{"compound": "trigonal HgSb2", "space_group": "P-3m1, No. 164", "method": "DFT-r2SCAN", "energy below which phonons contribute half of the electrical resistivity at 77 K [meV]": 5.2}
{"compound": "rhombohedral HI2K", "space_group": "R-3m, No. 166", "method": "r2SCANh", "remark": "without LO-TO splitting", "highest-frequency Γ mode without LO–TO splitting [cm^-1]": 657}
{"compound": "BiPt2Te3", "space_group": "P-3m1", "method": "r2SCAN+rVV10", "bare plasma frequency ωpl [eV]": 4.57, "RMS Fermi velocity [×10⁵ m/s]": 7.63, "product of resistivity and mean free path [×10⁻¹⁶ Ω m²]": 19.1, "minimum plasma frequency [eV]": 3.86, "largest principal value of ωp [eV]": 4.89, "resistivity scaling figure of merit ρλ for the best axis [×10⁻¹⁶ Ω m²]": 17.0}
{"compound": "tetragonal CoFeMgNb", "space_group": "P4/nmm, No. 129", "system": "1 + 1 superlattice", "method": "DFT (LDA)", "DOS within ~0.4 eV of EF [states/eV per atom]": 0.490}
{"compound": "hexagonal Ti3Y", "space_group": "P6_3/mmc, No. 194", "method": "DFT-r2SCAN", "nearest-neighbour spacing d(Ti–Ti) [Å]": 2.87, "distance between the nearest yttrium and titanium atoms [Å]": 3.13}
{"compound": "Be4Se3O", "space_group": "P-43m", "system": "-2% uniaxial strain along [110]", "method": "PET-OMat-S (machine-learned potential)", "total energy per atom referenced to zero strain [meV per atom]": 3.086, "stress along the uniaxial loading direction (positive for tension) [GPa]": -3.427}
{"compound": "hexagonal AsC2SbTa4", "space_group": "P-6m2, No. 187", "method": "DFT-r2SCAN", "ab-plane electron-phonon resistivity at 300 K [micro-ohm cm]": 39.01, "phonon resistivity ρph parallel to c at T = 300 K [micro-ohm cm]": 37.08, "electron-phonon coupling constant λ": 0.731, "electronic mean free path at T = 300 K [nm]": 4.293}
{"compound": "orthorhombic In3Zr5", "space_group": "Cmmm, No. 65", "method": "DFT-r2SCAN", "Zr-4d N(EF) per eV per Zr atom": 0.99, "In-5s N(EF) per eV per In atom": 0.018, "In-5p N(EF) per eV per In atom": 0.24}